{"formula": "ordered Na₀.₅Li₀.₅MnCl₃", "sg": "R3, #146", "xc": "r²SCAN+rVV10", "unit-cell volume (hexagonal axes, 30 atoms) [Å³]": 641.1}
{"formula": "CaHg2Cd2O4(OH)Cl", "sg": "P63mc", "xc": "HSE06+D3", "unit cell volume [Å³]": 386.6, "number of atoms in the cell": 24, "volume per atom [Å³]": 16.11}
{"formula": "orthorhombic OsB₂", "xc": "r²SCAN+D3", "unit cell volume (Z = 2) [Å³]": 54.36, "volume per atom [Å³]": 9.060}
{"formula": "NbW₂ReS₈ (niobium tungsten rhenium sulfide)", "sg": "Pmm2, #25", "xc": "rev-vdW-DF2", "unit cell volume (12 atoms) [Å³]": 217.1, "volume per atom [Å³]": 18.09}
{"formula": "NaZnP", "sg": "P4/nmm", "xc": "DFT (r2SCAN)", "unit cell volume (Z = 2) [Å³]": 111.5}
{"formula": "Pu-In compound PuIn₃", "sg": "P4/mmm, #123", "xc": "MACE-MPA-0 (machine-learned potential)", "remark": "not the ground state", "unit cell volume (Z = 1) [Å³]": 101.5}
{"formula": "Sn₂C (tin carbide)", "sg": "I-4m2, #119", "xc": "DFT (r2SCAN)", "unit cell volume [Å³]": 262.7, "number of formula units Z": 4, "volume per atom [Å³]": 21.89}
{"formula": "Sr₄SnS₅ (strontium tin sulfide)", "sg": "R-3m, #166", "xc": "DFT (PBEsol)", "unit cell volume (hexagonal axes) [Å³]": 785.5, "number of formula units Z": 3}